Ba2TiS4 (space group P21/m), fluorine-for-sulfur substitution (F_S), site 4f at -0.01 0.01 0.72, in the growth that favours it most
functional: r2SCAN+rVV10 with HSE06 band edges
remark: further charges may be stable
defect formation energy at mid-gap: 0.89 eV

SrCa2P2 (space group P-3m1), strontium self-interstitial (Sr_i), in the growth that favours it most
functional: r2SCAN+rVV10 with HSE06 band edges
remark: further charges may be stable
defect formation energy at mid-gap: 0.26 eV

BaCuSeF (space group P4/nmm), antisite barium on the copper sublattice (Ba_Cu), in the growth that favours it most
functional: r2SCAN with HSE06 band edges
remark: further charges may be stable
defect formation energy at mid-gap: 4.51 eV

LiGaSi2O6 (space group C2/c), antisite gallium on the silicon sublattice (Ga_Si), in the growth that favours it most
functional: r2SCAN with HSE06 band edges
remark: The perfect crystal gains by a distortion that a defect or a carrier set off in another calculation, so it is probably unstable at 0 K, and these numbers are for the undistorted form
defect formation energy at mid-gap: 0.70 eV